r2SCAN+rVV10 run on F-43m copper(I) iodide (100)/R-3m cuprous chromite (1-102) interface finished: ideal work of separation (W_sep) = 0.534 J m⁻², shortest interatomic distance across the interface = 1.98 Å, interface dipole potential = 1.15 eV
HSE06 with spin–orbit coupling run on C10H12CdN4O4 [P-1], electrons finished: Seebeck coefficient (1e+18 cm⁻³ doping, 900 K) = -736 μV K⁻¹, Seebeck coefficient (1e+19 cm⁻³ doping, 900 K) = -538 μV K⁻¹, Seebeck coefficient (1e+20 cm⁻³ doping, 900 K) = -339 μV K⁻¹, Seebeck coefficient (1e+21 cm⁻³ doping, 900 K) = -138 μV K⁻¹
r2SCAN run on MoNb2Ti [P4/mmm, #123] finished: E_f = -0.03 eV per atom
r2SCAN run on AsCuKO4 [I-4, #82] finished: spontaneous magnetization = 0.10 T